Computed values

| Compound | Space group | Functional | ρph(77 K) from Ziman's resistivity formula [micro-ohm cm] |
|---|---|---|---|
| TiTa5C4 | C2/m, no. 12 | the Boltzmann equation for a metal (r²SCAN, scaled by Ziman's formula, with PBEsol's spin-orbit correction) | 4.72 |